Computed values

Q: What does r²SCAN+rVV10 (on a learned potential's structures, which DFT didn't relax again where its forces were small, with any size correction from that potential's own relaxations) give for calcium hexafluoroplatinate (space group R-3) (ion: Ca, by: vacancy, directions: 1)?
A: The migration barrier for Ca by vacancies is 1.10 eV.